First-principles data

compound	symmetry	theory	result
SrNaAs	P6̄2m, #189	MACE-MPA-0 (machine-learned potential)	conventional cell volume (9 atoms) 246.6 Å³
Fe₃UB₂	P6/mmm, #191	HSE06	volume of the conventional unit cell (6 atoms) 61.27 Å³
CrB-type VB	-	PBE	unit cell volume 72.55 Å³; number of atoms in the cell 8; volume per atom 9.069 Å³
HfO2	P42/nmc	MACE-MPA-0 (machine-learned potential)	unit-cell volume (6 atoms) 67.51 Å³
Ti₂LaNaS₆	P4/mmm, #123	PBEsol	conventional cell volume 206.4 Å³; number of formula units Z 1
ordered In₀.₂₅Al₀.₇₅As₀.₅P₀.₅	P3m1, #156	PBEsol	unit-cell volume 182.9 Å³; number of atoms in the cell 8
PbZrCaO₅	P1̄, #2	SevenNet-l3i5 (machine-learned potential)	unit cell volume 234.6 Å³; number of atoms in the cell 16
IrSrO₃	Cmcm, #63	r2SCAN	cell volume 246.0 Å³; number of atoms in the cell 20
NiLu₂P₂	P6₃/mmc, #194	r2SCAN	cell volume V 178.1 Å³; number of atoms in the cell 10; volume per atom 17.81 Å³
Nb5Mo4Al	P4/mmm	PET-OMat-S (machine-learned potential)	volume of the unit cell (Z = 1) 169.8 Å³
CuAuSb	F4̄3m, #216	rSCAN	volume of the conventional unit cell (12 atoms) 247.0 Å³
In₂Si₂O₇	C2/m, #12	CHGNet 0.3.0 (machine-learned potential)	unit cell volume 272.3 Å³; number of atoms in the cell 22
P₂S₈	C2/c, #15	r2SCAN+D4	unit cell volume (Z = 4) 970.0 Å³
MnPtSb	F-43m	LDA	unit cell volume 228.8 Å³; number of atoms in the cell 12; volume per atom 19.07 Å³
ordered Ga₀.₆In₀.₄P₀.₈Sb₀.₂	Cm, #8	LDA	cell volume 462.5 Å³; number of atoms in the cell 20; volume per atom 23.13 Å³
BAlN₂	P4̄m2, #115	PBEsol	unit cell volume (Z = 1) 32.34 Å³